Computed values

scandium silver telluride (ScAgTe2) (P-421m, tetragonal) | r2SCAN | min. optical phonon freq. at Γ (imag. as negative): 41.58 1/cm
AuSnSb (P3m1), neutral Sb interstitial, 27-atom cell | r2SCAN+D3(BJ) | D(E) averaged from about 0.4 eV below to about 0.4 eV above E_F: 0.440 states/eV per atom
TbCo3Ga2 (P6/mmm) | r2SCAN (remark: 4f moments left out) | fractional change in magnetic moment per fractional change in volume: 1.44 | bulk modulus −V(∂P/∂V): 132 GPa
Rb2CeNb2O7 (Cmcm) | HSE06 | largest magnitude of the magnetisation integrated over one Ce-centred atomic sphere: 0.96 Bohr magnetons